Computed values

Formula & Space group & Case & Method & Result & lab value \\
\hline
RbPd2F5 & Imma & - & r²SCAN & Cv (T = 50 K) 56.8 J/(mol K); Cv (T = 100 K) 104.0 J/(mol K); Cv (T = 200 K) 154.4 J/(mol K); Cv (T = 298 K) 175.2 J/(mol K); Cv (T = 600 K) 192.8 J/(mol K); Cv (T = 1000 K) 196.8 J/(mol K) & - \\
HfRuAl5 & P4/mmm & - & r²SCAN & convex hull distance ΔE$_{hull}$ 52 meV/atom; atomisation energy per atom 4.90 eV per atom; DOS at the Fermi level 0.35 per eV per atom; unrenormalized Sommerfeld coefficient γ$_0$ 5.74 mJ/(mol K²); density 5.89 g cm⁻³; formation energy with SOC -0.526 eV per atom & - \\
titanium mononitride (TiN) & - & - & r²SCAN & 50 K vibrational entropy 0.4 J/(mol K); 100 K vibrational entropy 4.4 J/(mol K); 200 K vibrational entropy 17.4 J/(mol K); 298 K vibrational entropy 30.4 J/(mol K); 600 K vibrational entropy 59.8 J/(mol K); 1000 K vibrational entropy 83.8 J/(mol K) & standard entropy = 30.24 J/(mol K) (osbornite, 298 K) \\
Zr5Pb3P & P63/mcm & - & r²SCAN & convex hull distance ΔE$_{hull}$ 0.0 meV/atom; atomisation energy per atom 5.20 eV per atom; DOS at the Fermi level 0.48 per eV per atom; unrenormalized Sommerfeld coefficient γ$_0$ 10.17 mJ/(mol K²); density 9.32 g cm⁻³; formation energy with SOC -0.732 eV per atom & - \\
NiAs-type TiAs & P63/mmc & +4.5% shear strain between [11-20] and [1-100] & PBEsol+DMFT & coefficient of the T-linear term in the electronic heat capacity 5.230 mJ/(mol K²) & - \\
RbKAl$_2$Si$_2$ & P4mm, tetragonal & - & r²SCAN & convex hull distance ΔE$_{hull}$ 2 meV/atom; atomisation energy per atom 3.15 eV per atom; DOS at the Fermi level 0.15 per eV per atom; unrenormalized Sommerfeld coefficient γ$_0$ 2.10 mJ/(mol K²); density 2.48 g cm⁻³ & - \\
RhCu & Pmmn, orthorhombic & - & r²SCAN & convex hull distance ΔE$_{hull}$ 62 meV/atom; atomisation energy per atom 4.61 eV per atom; DOS at the Fermi level 1.03 per eV per atom; unrenormalized Sommerfeld coefficient γ$_0$ 4.86 mJ/(mol K²); density 10.77 g cm⁻³ & - \\
Hf$_4$GeP & P4/mcc, tetragonal & - & r²SCAN & convex hull distance ΔE$_{hull}$ 15 meV/atom; atomisation energy per atom 6.34 eV per atom; DOS at the Fermi level 0.32 per eV per atom; unrenormalized Sommerfeld coefficient γ$_0$ 4.44 mJ/(mol K²); density 12.3 g cm⁻³; formation energy with SOC -0.893 eV per atom & - \\
dizirconium silicide (Zr2Si) & I4/mcm, tetragonal & - & r2SCAN, quasi-harmonic to first order, at constant pressure, with the electrons' part, if any & heat capacity at constant pressure at room temperature (r2SCAN) 69.9 J/(mol K) & - \\
RbAg$_4$Br$_7$ & Immm, orthorhombic & - & r2SCAN+rVV10 & convex hull distance ΔE$_{hull}$ 10 meV/atom; atomisation energy per atom 2.65 eV per atom; DOS at the Fermi level 0.43 per eV per atom; unrenormalized Sommerfeld coefficient γ$_0$ 12.0 mJ/(mol K²); density 5.45 g cm⁻³ & - \\
Ni15Sb2As4 & P63cm & element: Sb & a learned potential, harmonic, at constant volume, without any electrons' part, on a structure that the potential relaxed and DFT didn't & MLIP harmonic C$_V$(298 K) 489 J/(mol K) & - \\
Dy$_2$Mn$_2$BeB$_7$ & Pmc2$_1$, orthorhombic & - & r2SCAN, harmonic, at constant volume & molar heat capacity at constant volume at 298 K (harmonic, r²SCAN) 198 J/(mol K) & - \\
CsRb2RhO4 & I-4m2 & -3% uniaxial strain along [001], other dimensions held & PBEsol+DMFT & coefficient of the T-linear term in the electronic heat capacity 17.624 mJ/(mol K²) & - \\
Zr$_4$Fe$_4$Si$_7$ & I4/mmm, tetragonal & - & r²SCAN & 50 K vibrational entropy 12 J/(mol K); 100 K vibrational entropy 74 J/(mol K); 200 K vibrational entropy 226 J/(mol K); 298 K vibrational entropy 350 J/(mol K); 600 K vibrational entropy 592 J/(mol K); 1000 K vibrational entropy 780 J/(mol K) & - \\
Sm2Co3Ga9 & Cmcm & - & r²SCAN & convex hull distance ΔE$_{hull}$ 8 meV/atom; DOS at the Fermi level 0.38 per eV per atom; unrenormalized Sommerfeld coefficient γ$_0$ 12.6 mJ/(mol K²); density 8.33 g cm⁻³ & - \\
Ir$_3$Zn & C2/m, monoclinic & - & r²SCAN & convex hull distance ΔE$_{hull}$ 34 meV/atom; atomisation energy per atom 5.80 eV per atom; DOS at the Fermi level 0.69 per eV per atom; unrenormalized Sommerfeld coefficient γ$_0$ 6.48 mJ/(mol K²); density 18.98 g cm⁻³; formation energy with SOC -0.087 eV per atom & - \\
La3Ag4Sn4 & Immm & - & r2SCAN, harmonic & r2SCAN ratio of the top to the bottom of the first phonon gap (1 if gapless) 1; zero-point vibrational energy (ZPVE) from the r2SCAN meta-GGA 18.8 meV/atom; r2SCAN vibrational entropy at 298 K 495 J/(mol K) & - \\
La$_2$Ni$_2$Sn & C2/c, monoclinic & - & r²SCAN & convex hull distance ΔE$_{hull}$ 52 meV/atom; atomisation energy per atom 4.61 eV per atom; DOS at the Fermi level 0.60 per eV per atom; unrenormalized Sommerfeld coefficient γ$_0$ 7.05 mJ/(mol K²); density 7.67 g cm⁻³; formation energy with SOC -0.526 eV per atom & - \\
Ba$_2$AuP$_3$ & Fmmm, orthorhombic & - & r2SCAN+rVV10 & convex hull distance ΔE$_{hull}$ 121 meV/atom; atomisation energy per atom 4.06 eV per atom; DOS at the Fermi level 0.33 per eV per atom; unrenormalized Sommerfeld coefficient γ$_0$ 4.74 mJ/(mol K²); density 5.92 g cm⁻³; formation energy with SOC -0.914 eV per atom & - \\
BaGd$_2$NiO$_5$ & Immm, orthorhombic & - & r2SCAN+U, quasi-harmonic to first order, at constant pressure, with the electrons' part, if any & C$_p$(300 K) from r2SCAN+U 195.3 J/(mol K) & - \\
Ba$_2$PdGa$_7$ & P-4m2, tetragonal & - & r²SCAN & convex hull distance ΔE$_{hull}$ 22 meV/atom; atomisation energy per atom 3.35 eV per atom; DOS at the Fermi level 0.47 per eV per atom; unrenormalized Sommerfeld coefficient γ$_0$ 11.1 mJ/(mol K²); density 6.54 g cm⁻³ & - \\
CrAu$_8$Zn$_2$ & C2/m, monoclinic & - & r²SCAN & convex hull distance ΔE$_{hull}$ 14 meV/atom; atomisation energy per atom 3.20 eV per atom; DOS at the Fermi level 0.30 per eV per atom; unrenormalized Sommerfeld coefficient γ$_0$ 7.9 mJ/(mol K²); density 15.89 g cm⁻³; formation energy with SOC -0.132 eV per atom & - \\
Mn2Fe(PO4)3 & C2/c & - & r2SCAN+U & Cv (T = 50 K) 43 J/(mol K); Cv (T = 100 K) 119 J/(mol K); Cv (T = 200 K) 229 J/(mol K); Cv (T = 298 K) 295 J/(mol K); Cv (T = 600 K) 389 J/(mol K); Cv (T = 1000 K) 425 J/(mol K) & - \\
LaRhPdSn & P-6m2, hexagonal & - & r²SCAN & convex hull distance ΔE$_{hull}$ 43 meV/atom; atomisation energy per atom 5.00 eV per atom; DOS at the Fermi level 0.51 per eV per atom; unrenormalized Sommerfeld coefficient γ$_0$ 4.84 mJ/(mol K²); density 8.94 g cm⁻³; formation energy with SOC -0.819 eV per atom & - \\